DFT results

## tetragonal Ti<sub>3</sub>Mn<sub>2</sub>Pd intermetallic (P4/mmm, tetragonal)
DFT (r2SCAN) results
mean ε2 over 800–2500 nm (interband only, no Drude term): 42

## tetragonal Au<sub>9</sub>Zn<sub>4</sub> intermetallic (I4/m, tetragonal)
DFT (r2SCAN) results
mean ε2 over 800–2500 nm (interband only, no Drude term): 27

## orthorhombic Nb<sub>3</sub>SiC (Cmcm, orthorhombic)
DFT (r2SCAN) results
mean ε2 over 800–2500 nm (interband only, no Drude term): 42

## tetragonal LaCrC (lanthanum chromium carbide) (P4/nmm, tetragonal)
r²SCAN+rVV10 results
mean ε2 over 800–2500 nm (interband only, no Drude term): 22

## orthorhombic ZrAlSb<sub>2</sub> (zirconium aluminum antimonide) (Amm2, orthorhombic)
DFT (r2SCAN) results
mean ε2 over 800–2500 nm (interband only, no Drude term): 23

## monoclinic HfTaPt<sub>4</sub> intermetallic (C2/m, monoclinic)
DFT (r2SCAN) results
mean ε2 over 800–2500 nm (interband only, no Drude term): 13

## cubic SrCa<sub>2</sub>F (strontium calcium fluoride) (Fd-3m, cubic)
r²SCAN+rVV10 results
mean ε2 over 800–2500 nm (interband only, no Drude term): 19

## orthorhombic La<sub>2</sub>Ni<sub>2</sub>Sn<sub>3</sub> intermetallic (Cmcm, orthorhombic)
DFT (r2SCAN) results
mean ε2 over 800–2500 nm (interband only, no Drude term): 29

## Mg2ZrCu (P4mm)
DFT (r2SCAN) results
mean ε2 over 800–2500 nm (interband only, no Drude term): 24

## BaCaSi2 (Pmc21)
DFT (r2SCAN) results
mean ε2 over 800–2500 nm (interband only, no Drude term): 12

## tetragonal gallium bismuthide (P4/nmm, tetragonal)
r²SCAN+rVV10 results
mean ε2 over 800–2500 nm (interband only, no Drude term): 26

## Co6GeSi (P4/mmm)
DFT (r2SCAN) results
mean ε2 over 800–2500 nm (interband only, no Drude term): 12

## hexagonal Sc<sub>3</sub>Rh<sub>2</sub>PtGa<sub>3</sub> intermetallic (P-62m, hexagonal)
DFT (r2SCAN) results
mean ε2 over 800–2500 nm (interband only, no Drude term): 41

## tetragonal YFeAl<sub>5</sub> intermetallic (P4/mmm, tetragonal)
DFT (r2SCAN) results
mean ε2 over 800–2500 nm (interband only, no Drude term): 39

## rhombohedral La<sub>8</sub>SiBi<sub>3</sub>Te<sub>4</sub> (R-3m, rhombohedral)
r²SCAN+rVV10 results
mean ε2 over 800–2500 nm (interband only, no Drude term): 1.9

## Pt4CuZn5 (P4/mmm)
DFT (r2SCAN) results
mean ε2 over 800–2500 nm (interband only, no Drude term): 27